Calculated properties

When aluminum germanide (Al<sub>5</sub>Ge<sub>3</sub>) in P1 is calculated with r2SCAN meta-GGA (remark: doubtful: it relaxed to a cell whose proportions differ from the given one's by over 8%), the unit cell volume (8 atoms) is 166.1 Å³ and the volume per atom is 20.77 Å³.
We ran SevenNet-0 (machine-learned potential) on barium aluminum gallium oxide (BaAlGaO<sub>4</sub>) in P1 and found that its unit cell volume (14 atoms) is 223.8 Å³.
When Pt2Mo-type VNi<sub>2</sub> in Immm is calculated with MEAM (force field) (remark: doubtful: it relaxed to a cell whose proportions differ from the given one's by over 8%), the volume of the conventional unit cell (Z = 2) is 72.85 Å³.
We ran DFT (PBE) on elpasolite Cs<sub>2</sub>NaLaCl<sub>6</sub> and found that its volume of the conventional unit cell (Z = 4) is 1374 Å³.
We ran MACE-MPA-0 (machine-learned potential) on the Fe-Mn compound Fe<sub>7</sub>Mn in P-6m2 and found that its unit cell volume is 81.38 Å³ and its number of formula units Z is 1.
We ran r2SCAN meta-GGA on Na<sub>2</sub>BeSi<sub>2</sub>O<sub>6</sub> in I-42m and found that its unit cell volume is 681.6 Å³ and its number of atoms in the cell is 44.
When indium gallium aluminum phosphide (In<sub>3</sub>GaAlP<sub>5</sub>) in R3m is calculated with DFT-LDA, the conventional cell volume (hexagonal axes, 30 atoms) is 683.6 Å³ and the volume per atom is 22.79 Å³.
We ran r2SCAN+rVV10 on potassium magnesium fluoride (K<sub>2</sub>MgF<sub>4</sub>) in I4/mmm and found that its unit cell volume is 202.3 Å³ and its number of formula units Z is 2.
We ran r2SCAN+rVV10 on zirconium bromide (ZrBr) in P-6m2 and found that its unit-cell volume (Z = 4) is 196.1 Å³ and its volume per atom is 24.51 Å³.
We ran r2SCAN-L on chromium boride (CrB<sub>2</sub>) in R-3m and found that its unit-cell volume (hexagonal axes, 18 atoms) is 140.3 Å³ and its volume per atom is 7.796 Å³.
We ran r2SCAN meta-GGA on calcium tantalum nitride (CaTaN<sub>2</sub>) in R-3m and found that its unit-cell volume (hexagonal axes) is 144.0 Å³ and its number of atoms in the cell is 12.
When Cu2NiSn in F-43m is calculated with DFT (PBE), the volume of the conventional unit cell is 223.7 Å³ and the number of formula units Z is 4.